Compound  Symmetry  Theory  Remark  Magnetic moment [μB/formula unit]
LiV4O10  P1  r2SCAN+U  -  0.00
CoGe  P-62m  DFT (PBEsol)  -  0.00
ErGe3Ir  I4mm, no. 107  DFT (PBEsol)  other calculations of this phase find no net moment  2.44
uranium arsenide (UAs)  Fm-3m, no. 225  TASK  another spin order may be lower  2.78